DFT results

r2SCAN gives BaAu2SnGe in P4/nmm, No. 129 a C11 of 103 GPa, a C12 of 41.5 GPa, a C13 of 59.7 GPa, a C33 of 104 GPa, a C44 of 34.9 GPa and a C66 of 25.7 GPa.
r2SCAN predicts that La2SiN3 in Cmce, No. 64 has a n(N 2p) per atom summed over filled states of 4.2 and a band center ε_2p − EF of occupied N states of -4.55 eV.
r2SCAN predicts that MgSi in P2_1/m, No. 11 has an average Bader volume per Mg atom of 6.8 Å^3 and an average Bader volume per Si atom of 31.0 Å^3.
r2SCAN gives Pt3CuAs8 in R-3, No. 148 a CIE 1976 lightness of 77, an a* value of 1, a b* (CIELAB color) of -2 and a CIELAB chroma of 2.
r2SCAN + SOC predicts that n-type conduction in ZrS3 in P2_1/m, No. 11 has a (S²σ/τ)_max at T = 600 K subject to abs(S) ≥ 100 μV/K of 16 ×10¹⁰ W/(m K² s).
r2SCAN+rVV10 and r2SCAN gives Ba2ZnSbAs in P21/m a dimensionless Fröhlich hole–phonon coupling constant of 0.871, an Eb (hole polaron) of 14 meV, a polaron effective mass mp* (holes) of 0.27 m_0 and an average energy of the polar longitudinal-optic modes of 17 meV.
r2SCAN+rVV10 gives La4RuN in C2/m an energy cost of exfoliation per unit area (ΔE_exf) of 69.4 meV Å⁻², an E_exf of 315 meV/atom, a monolayer density of states at the Fermi level of 0.94 per eV per atom, a Φ_monolayer of 3.07 eV and a single-layer total magnetization of 0.96 μB per formula unit.
r2SCAN+rVV10 predicts that C12H16N2O2S in P-1, No. 2 has an electron effective mass of 5.60 m_0.